Calculated properties

| Crystal | Symmetry | System | Functional | Remark | Result |
|---|---|---|---|---|---|
| Pt(111) on CaO(110) (rock salt structure) | - | - | r2SCAN+rVV10 with HSE06 band edges | - | n-type SBH 2.82 eV |
| ScHfIr | Pnma | - | r²SCAN | - | modulus of elasticity in shear 38.3 GPa; modulus of elasticity 104 GPa; ν 0.36; calculated density 11.5 g/cm^3; bulk modulus 126 GPa; universal elastic anisotropy index 0.20 |
| norsethite BaMgC2O6 | R-3c | electron transport | r2SCAN + SOC | - | Seebeck coefficient (1e+18 cm⁻³ doping, 900 K) -678 μV K⁻¹; Seebeck coefficient (1e+19 cm⁻³ doping, 900 K) -480 μV K⁻¹; Seebeck coefficient (1e+20 cm⁻³ doping, 900 K) -287 μV K⁻¹; Seebeck coefficient (1e+21 cm⁻³ doping, 900 K) -119 μV K⁻¹ |
| Al2MnO4 spinel | Fd-3m | temperature: 300 | r2SCAN+U | without scattering by spins | r2SCAN+U Boltzmann-transport lattice thermal conductivity κl along the highest-κ direction at 300 K 18.82 W/(m·K); average κL at 300 K without isotope scattering (r2SCAN+U, phonon BTE) 18.84 W/(m·K); a-axis lattice thermal conductivity κ_lat at 300 K (r2SCAN+U, phonon BTE) 18.82 W/(m·K); b-axis κL at 300 K from the phonon BTE with r2SCAN+U 18.82 W/(m·K); r²SCAN+U Boltzmann transport lattice thermal conductivity κ_lat along [001] at 300 K 18.82 W/(m·K) |
| orthorhombic ordered Mg0.5Zn0.5Se | Pmn2_1 | - | HSEsol | - | computed VBM–CBM gap 2.76 eV |
| tetragonal HfGeSe | P4/nmm | p-type conduction | r2SCAN + SOC | The undoped crystal's own electrons and holes change the coefficient by 10 μV/K or more up to 10²⁰ per cm³ at 300 K, up to 10²¹ at 600 K and up to 10²¹ at 900 K, and the second set's often at heavier doping and lower temperature too. Those values hang on the overlap, and on giving electrons and holes the same relaxation time. r2SCAN can close a real gap. HSE06 gives these bands no gap | Seebeck coefficient (1e+19 cm⁻³ doping, 300 K) 18 μV K⁻¹; Seebeck coefficient (1e+20 cm⁻³ doping, 300 K) 41 μV K⁻¹; Seebeck coefficient (1e+21 cm⁻³ doping, 300 K) 42 μV K⁻¹ |
| tetragonal ordered Mg3In0.8Al0.2 | P4/mmm | - | r²SCAN | - | volume 21.9 Å^3/atom |
| stannite GaZn2CuS4 | - | H(i), growth conditions most conducive to defect formation | r2SCAN with HSE06 band edges | - | defect formation energy E^f for a mid-gap Fermi level 1.98 eV |
| monoclinic MgCa3Si2O8 | P2_1/c | - | r²SCAN | - | Eg (r2SCAN, no SOC) 5.83 eV |
| monoclinic BiCuHf3 | C2/m | - | r²SCAN | - | unscreened Drude plasma energy 2.67 eV; lowest unscreened intraband plasma energy over electric-field directions 1.72 eV; first (lowest) plasmon energy 16.01 eV; solar-weighted absorptance of an optically thick sample 46 %; T_lum (film thickness 10 nm) 26 %; width of the hyperbolic region 0.00 eV |
| orthorhombic Al4Ni2LuCa | Amm2 | - | r²SCAN | - | unscreened Drude plasma energy 4.24 eV; lowest unscreened intraband plasma energy over electric-field directions 3.66 eV; first (lowest) plasmon energy 14.59 eV; plasmonic quality factor −ε1/ε2 at 633 nm 0.02; solar-weighted absorptance of an optically thick sample 42 %; T_lum (film thickness 10 nm) 26 % |
| hexagonal MoNb3S6 | P6_322 | - | r²SCAN | - | electronic density of states at the Fermi level N(EF) 0.093 per eV per atom |
| CeOs4B4 | P42/n | (100) surface, ending in B over B and Os | r²SCAN | - | vacuum work function 5.17 eV |
| orthorhombic Ga5PdSc6 | Cmmm | - | r²SCAN | - | unscreened Drude plasma energy 2.78 eV; lowest unscreened intraband plasma energy over electric-field directions 2.25 eV; first (lowest) plasmon energy 13.93 eV; solar-weighted absorptance of an optically thick sample 45 %; T_lum (film thickness 10 nm) 23 %; width of the hyperbolic region 0.00 eV |
| Hf3NbFe2 | P4/mmm | - | r2SCAN + SOC | - | orbital magnetic moment of iron with spins along c 0.018 μB |
| Hf6MnGa2 | P-62m | - | r²SCAN | - | zz component of the Mn electric-field-gradient tensor in its principal axis system 7.31 ×10²¹ V/m²; (Vxx − Vyy)/Vzz at the Mn site 0.01; Mn quadrupolar coupling magnitude 58.3 MHz; frequency of the uppermost Mn NQR line 17.5 MHz; zz component of the Ga electric-field-gradient tensor in its principal axis system 8.82 ×10²¹ V/m²; (Vxx − Vyy)/Vzz at the Ga site 0.01 |
| triclinic NbMnLaBaO6 | P1 | - | r2SCAN+U | - | second-order elastic constant C24 14.7 GPa; second-order elastic constant C25 6.9 GPa; second-order elastic constant C26 12.9 GPa; second-order elastic constant C34 5.9 GPa; second-order elastic constant C35 7.3 GPa; second-order elastic constant C36 3.4 GPa |
| VCu3P2 | R-3m | - | r2SCAN+rVV10 | - | volume 14.4 Å^3/atom |
| tetragonal MnFeAs | P4/nmm | neutral Mn vacancy, Mn-rich | r²SCAN | - | E_f 0.27 eV |
| triclinic C11H12Cl2 | P-1 | - | HSE06 | - | computed smallest valence-to-conduction band separation at the same k-point 5.28 eV; bandgap calculated with spin–orbit coupling (SOC) 5.17 eV |
| trigonal Zn2Cu2LaBa | P-3m1 | - | PBEsol | - | frequency of the lowest Γ-point optical mode (negative values denote imaginary frequencies) 54.55 cm⁻¹; phonon-induced electrical resistivity parallel to the basal plane at 300 K 23.18 μΩ cm; ρph(300 K) along c 62.60 μΩ cm; electron-phonon interaction constant lambda 0.488; conduction-electron mean free path at 300 K 5.307 nm |
| tetragonal Zn2TaMg | P4/mmm | - | r²SCAN | - | Ta 5d partial density of states at the Fermi level per eV per Ta atom 0.67; Zn 3d partial density of states at the Fermi level per eV per Zn atom 0.008 |
| rhombohedral CdMgO2 | R3m | - | r²SCAN | - | high-frequency dielectric constant ε∞ 3.99; lattice contribution to the permittivity ε_latt 3.69; n 2.00; birefringence 0.006; below-bandgap Fresnel reflectance 0.111; electronic dipole polarizability 6.65 Å³ per formula unit |
| Cs2SnF6 | P-3m1 | - | r²SCAN | - | K/G 2.05; longitudinal sound velocity 2.94 km/s; speed of sound (transverse waves) 1.60 km/s; Debye-averaged speed of sound 1.78 km/s; Debye temperature 198 K; κph,min 0.48 W/(m·K) |
| rhombohedral ZnCuNi2Sc4 | R-3m | - | r²SCAN | - | occupation n_3d per Sc atom 2.0; centre of gravity of the occupied Sc 3d states with respect to the Fermi energy -1.91 eV; occupation n_3d per Ni atom 8.9; centre of gravity of the occupied Ni 3d states with respect to the Fermi energy -1.97 eV; occupation n_3d per Cu atom 9.7; centre of gravity of the occupied Cu 3d states with respect to the Fermi energy -3.48 eV |
| tetragonal MgBaO2 | P4/mmm | - | MACE-MPA-0 (machine-learned potential) | - | single-crystal elastic constant C44 54.62 GPa; isotropic Poisson ratio (VRH) 0.255; longitudinal sound velocity vl (polycrystalline) 5.839 km/s; transverse acoustic velocity vT in polycrystalline form 3.347 km/s; ΘD (elastic) 428.2 K |
| Y3Zn2In9 | Immm | - | r²SCAN | - | volume-normalised absorption cross-section of a small spherical particle in water over 400–700 nm 11 μm²/μm³; volume-normalised absorption cross-section of a small spherical particle in water over 700–1350 nm 3.3 μm²/μm³ |
| cubic MgLi2Si | P-43m | Fe(Mg), on the 3c site with fractional coordinates (0, 0.5, 0.5) | r2SCAN with HSE06 band edges | - | ZPL of the conduction-band-to-defect transition (initial charge state +1) 0.31 eV; relaxation energy for electron capture in charge state +1 0.12 eV; free-to-bound emission peak (radiative electron capture, initial q = +1) 0.19 eV; emission bandwidth at 300 K for electron capture by a center of charge +1 0.19 eV |
| Al2VO5 | Cmcm | - | r2SCAN+U | - | ⟨V_Bader⟩(Al) 3.2 Å³; ⟨V_Bader⟩(V) 7.1 Å³; ⟨V_Bader⟩(O) 13.3 Å³ |
| orthorhombic W2VB4 | Immm | - | r²SCAN | - | V 3d partial density of states at the Fermi level per eV per V atom 0.80; W 5d partial density of states at the Fermi level per eV per W atom 0.49; B 2p partial density of states at the Fermi level per eV per B atom 0.072 |
| monoclinic C14H11O4Rb | C2/c | - | HSE06 | - | computed smallest valence-to-conduction band separation at the same k-point 4.70 eV; bandgap calculated with spin–orbit coupling (SOC) 4.47 eV |
| rhombohedral BiTlTe2 | R-3m | - | vdW-DF3-opt2 | - | computed VBM–CBM gap 0.29 eV |